crystal  symmetry  method  remark  result
Bi3TeBr7  R3m  HSE06+D3  -  total magnetic moment per formula unit 0.00 μB
PaBi  R-3m  DFT (r2SCAN)  -  total magnetic moment per formula unit 0.00 μ_B
Mn3Se4  Fd-3m  DFT (PBEsol)  not the ground state  total magnetic moment 9.03 μB per formula unit
Tl2GeTeO6  R3  hybrid DFT (HSE06)  -  net magnetic moment 0.00 μB/formula unit